Computed values

Q: What does r2SCAN meta-GGA give for RuNiGeSi (space group P21)?
A: The minimum first-shell coordination distance d_min of Ni is 2.368 Å and the d_max from Ni to its first coordination shell is 2.969 Å.